Simulation summary

Na₃HfF₈ (space group Cmcm)
functional: r2SCAN
E above hull: 52 meV/atom
cohesive energy of the solid: 4.59 eV/atom
D_calc: 3.61 g cm⁻³
SOC-corrected formation energy: -3.201 eV/atom

Rb₇O₂Br₃ (space group I4/mmm)
functional: r2SCAN+rVV10
E above hull: 17 meV/atom
cohesive energy of the solid: 2.88 eV/atom
D_calc: 3.56 g cm⁻³

(NH₄)₂Cu₂P₆O₁₈·8H₂O (space group P-1)
functional: r2SCAN+rVV10
E above hull: 20 meV/atom
cohesive energy of the solid: 4.26 eV/atom
D_calc: 2.39 g cm⁻³

BaSrP₂O₇ (space group Pnma)
functional: r2SCAN
E above hull: 0.0 meV/atom
cohesive energy of the solid: 5.79 eV/atom
D_calc: 3.88 g cm⁻³

Ca2YTaO6 (space group Pc)
functional: r2SCAN
E above hull: 15 meV/atom
cohesive energy of the solid: 6.79 eV/atom
D_calc: 5.68 g cm⁻³
SOC-corrected formation energy: -3.458 eV/atom

AuGaSe₂ (space group I-42m)
functional: r2SCAN+rVV10
E above hull: 84 meV/atom
cohesive energy of the solid: 3.43 eV/atom
D_calc: 6.82 g cm⁻³
SOC-corrected formation energy: -0.363 eV/atom

C₁₁H₁₁N₃O₆S (space group Cc)
functional: r2SCAN+rVV10
E above hull: 305 meV/atom
cohesive energy of the solid: 4.85 eV/atom
D_calc: 1.64 g cm⁻³

Ca4ZrTi3Si4O20 (space group P-1)
functional: r2SCAN
E above hull: 6 meV/atom
cohesive energy of the solid: 6.59 eV/atom
D_calc: 3.64 g cm⁻³